Simulation summary

Crystal	Symmetry	Case	Method	Remark	Result
melt-quenched amorphous HfSiO (atomic ratio Hf:Si:O = 16.7:16.7:66.7)	-	Zr_{Si}	HSE06 hybrid DFT	this method failed its lab check; a learned potential made the glass; the carrier often lies away from the defect	standard deviation of the (0/-1) charge transition level above the VBM across sites 0.24 eV
C6H10N3O11P2Tb	C2/c, no. 15	-	r²SCAN+rVV10	4f levels left out	theoretical E_g 3.76 eV
barium orthotitanate (001) grown on HgCdO2(11-1)	-	-	r²SCAN+rVV10	-	work per unit area to separate the interface into two free surfaces 0.673 J m⁻²; shortest nearest-neighbor distance across the interface 2.28 Å; interface dipole barrier -1.22 eV
LuZn3GaO6	R3m, no. 160	-	r2SCAN meta-GGA	-	formation energy relative to the convex hull 33 meV atom⁻¹; cohesion energy 4.83 eV per atom; calculated density 6.78 g/cm3